First-principles data

[PBEsol] Cu1 Ni2 W1 [P4/mmm]: lowest optical phonon at the zone centre (negative if imaginary) = 135.2 cm⁻¹, resistivity from phonons at 300 K (in the basal plane) = 8.839 μΩ cm, resistivity from phonons at 300 K (along c) = 9.199 μΩ cm, electron-phonon coupling constant λ = 0.219, electrons' mean free path at 300 K = 11.28 nm
[HSE06] C3 Ca3 Se1 [Cmmm]: lowest optical phonon at the zone centre (negative if imaginary) = 56.05 cm⁻¹
[PET-OMat-S (machine-learned potential)] Ru2AgCu3 [Amm2], at 6 GPa: lowest optical phonon at the zone centre (negative if imaginary) = 58.66 cm⁻¹
[MACE-MPA-0 (machine-learned potential)] Ag1 Ba1 Ga3 [I4mm], +1.6% (001) biaxial strain: lowest optical phonon at the zone centre (negative if imaginary) = 57.43 cm⁻¹
[MACE-MPA-0 (machine-learned potential)] N5 Ru1 Ta3 V1 [P3m1]: lowest optical phonon at the zone centre (negative if imaginary) = -26.42 cm⁻¹
[PET-MAD-S 1.6+D3(BJ) (machine-learned potential)] Hf1 O3 Sn1 [R3m]: lowest optical phonon at the zone centre (negative if imaginary) = 129.4 cm⁻¹, mean lattice thermal conductivity at 300 K = 5.409 W/(m K), lattice thermal conductivity across the c axis at 300 K = 6.069 W/(m K), lattice thermal conductivity along the c axis at 300 K = 4.087 W/(m K), mean lattice thermal conductivity at 300 K with a single isotope of each element = 5.445 W/(m K)
[r2SCAN+D3(BJ)] beta-hafnium nitride bromide [R-3m]: lowest optical phonon at the zone centre (negative if imaginary) = 83.45 cm⁻¹
[PBEsol] GdB6 [Pm-3m]: lowest optical phonon at the zone centre (negative if imaginary) = 129.3 cm⁻¹
[HSE06] ordered Mg0.2Zn0.8Se0.6Te0.4 [R3m], biaxially strained by +2% in the (0001) plane, cell otherwise fixed: lowest optical phonon at the zone centre (negative if imaginary) = 30.40 cm⁻¹
[HSE06] Ga3AlPAs3 [R3m]: lowest optical phonon at the zone centre (negative if imaginary) = 54.21 cm⁻¹
[r2SCAN] Mg3Hg2Te5 [R3m], at 4 GPa: lowest optical phonon at the zone centre (negative if imaginary) = 12.96 cm⁻¹
[PBEsol] In2AlN3 [P-3m1], at 9 GPa: lowest optical phonon at the zone centre (negative if imaginary) = 122.4 cm⁻¹, mean lattice thermal conductivity at 300 K = 13.46 W/(m K), lattice thermal conductivity across the c axis at 300 K = 13.03 W/(m K), lattice thermal conductivity along the c axis at 300 K = 14.35 W/(m K), mean lattice thermal conductivity at 300 K with a single isotope of each element = 13.48 W/(m K)
[HSE06] Sc2NiPd [P4/mmm]: lowest optical phonon at the zone centre (negative if imaginary) = 108.5 cm⁻¹
[r2SCAN] A15 Nb3Sn [Pm-3n], -2% uniaxial strain along [111]: lowest optical phonon at the zone centre (negative if imaginary) = 88.03 cm⁻¹
[r2SCAN] Al1 As2 N1 Sb2 [P3m1]: lowest optical phonon at the zone centre (negative if imaginary) = 16.70 cm⁻¹
[SevenNet-0 (machine-learned potential)] As1 Se1 Ta1 [Pbcm]: lowest optical phonon at the zone centre (negative if imaginary) = 41.14 cm⁻¹
[HSE06] Ir1 Ta2 [I4/mmm], using the Zr2Ir cell parameters: lowest optical phonon at the zone centre (negative if imaginary) = -73.12 cm⁻¹
[MACE-MPA-0 (machine-learned potential)] ordered InP0.4As0.2Sb0.4 [R3m]: lowest optical phonon at the zone centre (negative if imaginary) = 26.06 cm⁻¹
[PBEsol] ordered Cs1.5K0.5AuAs0.5P0.5 [Pm]: lowest optical phonon at the zone centre (negative if imaginary) = 36.49 cm⁻¹
[r2SCAN] Mo1 Pd1 [Pmma]: lowest optical phonon at the zone centre (negative if imaginary) = 92.39 cm⁻¹
[PET-OMat-S (machine-learned potential)] Ag2SiSe2Te [Cmc21]: lowest optical phonon at the zone centre (negative if imaginary) = 24.56 cm⁻¹, mean lattice thermal conductivity at 300 K = 0.420 W/(m K), mean lattice thermal conductivity at 300 K with a single isotope of each element = 0.424 W/(m K)
[HSE06] F6 Li1 Mo1 Na2 [Fm-3m]: lowest optical phonon at the zone centre (negative if imaginary) = -132.2 cm⁻¹
[PBEsol] strontium aluminum niobate [P4/mmm]: lowest optical phonon at the zone centre (negative if imaginary) = -54.73 cm⁻¹
[PET-MAD-S 1.6 (machine-learned potential)] Al1 B1 P2 [P-4m2], under 12 GPa pressure: lowest optical phonon at the zone centre (negative if imaginary) = 185.5 cm⁻¹
[PBEsol] Be4 Cs1 P3 [P4/mmm], uniaxially strained by +2% along [100]: lowest optical phonon at the zone centre (negative if imaginary) = 71.71 cm⁻¹
[r2SCAN] Ga2 In1 La1 Pd1 [I-4m2]: lowest optical phonon at the zone centre (negative if imaginary) = 62.78 cm⁻¹
[PBEsol] ordered In0.6Al0.4P0.4As0.6 [R3m], using the In3Ga2P2As3 cell parameters: lowest optical phonon at the zone centre (negative if imaginary) = 34.50 cm⁻¹
[MACE-MPA-0 (machine-learned potential)] Hf1 Ir1 Y1 Zn1 [F-43m]: lowest optical phonon at the zone centre (negative if imaginary) = 46.30 cm⁻¹
[r2SCAN] Cd8S6TeSe [Pm], on the lattice of Hg8S6TeSe: lowest optical phonon at the zone centre (negative if imaginary) = 37.78 cm⁻¹
[r2SCAN] Al1 As1 S4 [I-4]: lowest optical phonon at the zone centre (negative if imaginary) = 98.90 cm⁻¹, mean electronic relative permittivity = 5.027, long-wavelength refractive index (mean over directions) = 2.242, birefringence (extraordinary less ordinary index) = 0.049
[r2SCAN+D3(BJ)] C4Te6 [P21/c], at 4 GPa: lowest optical phonon at the zone centre (negative if imaginary) = 36.21 cm⁻¹
[MACE-MPA-0 (machine-learned potential)] Ca4 Ga6 O13 [I-43m]: lowest optical phonon at the zone centre (negative if imaginary) = 57.88 cm⁻¹